Calculated properties

ordered Sr0.5Ca0.5PbCl4 in P2/m by r²SCAN+rVV10 => energy separation ΔE to the next valence band 0.11 eV
Be2Ag2RbF7 in R32 by r²SCAN => energy separation ΔE to the next valence band 0.00 eV
ZnYRbS3 in Cmcm by r²SCAN+rVV10 => energy separation ΔE to the next valence band 0.00 eV
C13H12N4O4 in P2_1 by r²SCAN+rVV10 => energy separation ΔE to the next valence band 0.09 eV
Ba2MgF6 in I4/mmm by r²SCAN => energy separation ΔE to the next valence band 0.00 eV
CaSr3Sb2S in Immm by r²SCAN+rVV10 => energy separation ΔE to the next valence band 0.00 eV
Cs4SiS4 in P4_2/nmc by r²SCAN+rVV10 => energy separation ΔE to the next valence band 0.00 eV
ordered Cs0.5Li0.5AgCl2 in I-42m by r²SCAN+rVV10 => energy separation ΔE to the next valence band 0.72 eV